Calculated properties

r2SCAN+rVV10 gives the (0001) Bi3 La1 O9 surface (space group P-31m) a surface semilocal IP of 9.17 eV and a surface EA (semi-local DFT) of 8.29 eV.